Simulation summary

TaPd3Zn2 (P4/mmm) / r2SCAN / zz component of the Ta electric-field-gradient tensor in its principal axis system -1.11 ×10²¹ V/m² / Ta quadrupolar asymmetry parameter η_Q 0.00 / Ta quadrupolar coupling constant C_Q (absolute value) 85.2 MHz / highest ν_NQR(Ta) 18.3 MHz / zz component of the Zn electric-field-gradient tensor in its principal axis system -0.68 ×10²¹ V/m² / Zn quadrupolar asymmetry parameter η_Q 0.00